Simulation summary

[DFT-r2SCAN] Li10Se4S (R-3m): splitting of the top two valence bands = 0.00 eV